Cs2TiTe2Se in P-1 was studied in r2SCAN+rVV10, where its volume of the unit cell equals 518.3 Å³, its number of atoms in the cell equals 12 and its volume per atom equals 43.19 Å³. Within HSE12, LaAu4 in I4/mmm is found to have a volume of the unit cell of 218.2 Å³ and a number of formula units Z of 2.